{"formula": "monoclinic BaAu2Bi2", "sg": "P2_1/m", "xc": "r2SCAN+rVV10", "energy of formation [eV/atom]": -0.57}
{"formula": "Hf2Cr3Mn", "sg": "C2/m", "xc": "r2SCAN", "nearest neighbours (Cr–Cr) [Å]": 2.54, "nearest neighbours (Cr–Mn) [Å]": 2.54, "nearest neighbours (Hf–Cr) [Å]": 2.90}
{"formula": "monoclinic Sr2VN3", "sg": "C2/c", "xc": "r2SCAN", "energy above hull [meV/atom]": 0.0, "cohesive energy [eV/atom]": 5.13, "density [g/cm³]": 4.62}
{"formula": "trigonal CsCdGaCl6", "sg": "P312", "xc": "r2SCAN+SOC", "mean electron mass [m_e]": 0.80}
{"formula": "monoclinic Fe(PO4)F", "sg": "C2/c", "case": "absolute temperature 600 K", "xc": "r2SCAN+U", "lattice thermal conductivity (a) [W/(m K)]": 2.7, "lattice thermal conductivity (b) [W/(m K)]": 1.2, "lattice thermal conductivity (c) [W/(m K)]": 2.4}
{"formula": "orthorhombic Fr2VAs2", "sg": "Ibam", "xc": "r2SCAN + SOC", "orbital moments (spins along c, V) [μB]": -0.045}
{"formula": "LiBaAs", "sg": "P-6m2", "case": "at 300 K", "xc": "r2SCAN+rVV10", "frequency below which heat is carried in 100 nm grains (50%) [cm-1]": 69, "frequency below which heat is carried in 100 nm grains (90%) [cm-1]": 112}
{"formula": "Sr3Ga3SbSi2O14", "sg": "P321", "case": "O vacancy, site 6g at 0.09 0.22 0.77", "xc": "HSE06", "remark": "From another starting structure this defect rearranged the whole cell, so a lower form exists, its energies are upper limits, and its levels may be wrong", "transition level above valence band (+2/0) [eV]": 2.66, "transition level below conduction band (+2/0) [eV]": 2.85}